SrMg2H6 (P4/mmm), at 8 GPa; r²SCAN; computed band gap: 3.18 eV
Cd2UOsO8 (Cmmm); HSE06; computed band gap: 1.39 eV
Fe4Ga3Ge (P4/mmm); TM; computed band gap: 0.00 eV
Ba4AsSe2F (P2/m); HSE06; computed band gap: 1.36 eV
CsH (P63/mmc), (10-10) surface, 14.9 Å film; PBEsol; computed band gap: 1.53 eV; vs experiment: CsH (Fm-3m): band gap 4.4 eV (at zero pressure)
PbPtH2F8 (C2/m); r²SCAN+rVV10; computed band gap: 2.59 eV
NaHgCl3 (Pnma); HSE06; computed band gap: 3.90 eV
Hf3Zr3CoSb2 (P-62m); sX-LDA; computed band gap: 0.00 eV
Nb2Ni9Pd (P4/mmm); r²SCAN; computed band gap: 0.00 eV
Sr5CaO6 (C2/m), -1% biaxial strain in the (010) plane; HSE06; computed band gap: 4.78 eV
W2S3Se (Pc); revTPSS; computed band gap: 1.12 eV
Ca2BeSbBi (Cmc2_1); HSE06; computed band gap: 0.78 eV
CaYCuSe2S (Cmcm); HSE06; computed band gap: 1.86 eV
W2MoSe4Te2 (P3m1); rev-vdW-DF2; computed band gap: 0.67 eV
BSCCO-2212 (Sr2CaBi2Cu2O8) (Ccc2); HSE06; computed band gap: 0.68 eV
K3B6O10Br (R3m), on the r2SCAN structure; G0W0@r²SCAN, plus r²SCAN's shift by spin-orbit coupling; computed band gap: 8.46 eV
HfZrCdC (Amm2), +3.38% shear strain between [100] and [010]; PBEsol; computed band gap: 0.00 eV
LaCoN3 (P-1); HSE06; computed band gap: 0.93 eV
cubic ZnTe; PBE; computed band gap: 1.07 eV; vs experiment: band gap 2.2 eV (cubic, 298 K)
Mg2Hf2Pt4SbAs3 (C2), -2.4% biaxial strain in the (001) plane, other dimensions held; LDA; computed band gap: 0.00 eV
La2CuMnPO2Te (P4/nmm); r²SCAN; computed band gap: 0.56 eV
Tl2Ga2AlN5 (R3m); HSEsol; computed band gap: 0.39 eV
Ba2Zn2F9 (Pnma); r²SCAN; computed band gap: 0.00 eV
Ag3TeSe3Cl (R3m); HSE06; computed band gap: 1.85 eV
SrRu2Sn2 (I4/mmm); HSE06; computed band gap: 0.00 eV
Pb2Hg3Se2Te3 (C2/m); r²SCAN; computed band gap: 0.00 eV
NaSrAlF6 (P312); LDA; computed band gap: 6.92 eV
HfRh2Au (P4/mmm); r²SCAN; computed band gap: 0.00 eV
YBO3 (Cmcm); HSE06; computed band gap: 7.08 eV
SrPtCu (P-6m2), on the lattice of SrPtZn; HSE06; computed band gap: 0.00 eV
Sc6IrCo5 (Cmmm), +1.5% uniaxial strain along [001]; HSE12s; computed band gap: 0.00 eV
Rb2Y2NpSe6 (C2/m); HSE06; computed band gap: 2.47 eV